Simulation summary

crystal, space group, functional, bulk modulus −V(∂P/∂V) [GPa]
ZrY, Pbcm, r2SCAN, 51.4
Ca8AuZn2, C2/m, r2SCAN, 25.3